* spinel MgDy2S4: DFT (PBEsol) shear modulus G 23 GPa, E 63 GPa
* Ni6Cu3Ga2Si in I4/mmm: DFT (r2SCAN) shear modulus G 75 GPa, E 199 GPa
* C20H14N6PdS4 in P-1: r²SCAN+rVV10 shear modulus G 5.0 GPa, E 13.5 GPa, Poisson ratio (ν) 0.34, mass density 1.85 g/cm³, bulk modulus B 12.8 GPa, universal anisotropy index A^U 8.9
* InRb2Cs3Br6 in C2/m: r²SCAN+rVV10 shear modulus G 6.1 GPa, E 16.1 GPa, Poisson ratio (ν) 0.33, mass density 3.79 g/cm³, bulk modulus B 15.6 GPa, universal anisotropy index A^U 6.2
* Ba2Zn3Ga5 in P-4m2: r²SCAN+rVV10 shear modulus G 31 GPa, E 78 GPa
* black dioptase (CuSiO3): r²SCAN+U shear modulus G 35 GPa, E 93 GPa
* V4S9Br4 in P4/nmm: DFT (r2SCAN) shear modulus G 6 GPa, E 16 GPa
* LaYTe3 in Cmcm: DFT (r2SCAN) shear modulus G 20 GPa, E 52 GPa
* La6GeSe5 in C2/m: r²SCAN+rVV10 shear modulus G 38.8 GPa, E 98.6 GPa, Poisson ratio (ν) 0.27, mass density 6.29 g/cm³, bulk modulus B 72.0 GPa, universal anisotropy index A^U 2.0
* Ca4Ni4Ga in C2/m: DFT (r2SCAN) shear modulus G 28.7 GPa, E 73.9 GPa, Poisson ratio (ν) 0.29, mass density 4.24 g/cm³, bulk modulus B 56.5 GPa, universal anisotropy index A^U 0.22
* V2TiO4 in Cm: r²SCAN+U shear modulus G 62 GPa, E 168 GPa
* AgSbTe2 in R-3m: r²SCAN+rVV10 shear modulus G 21 GPa, E 56 GPa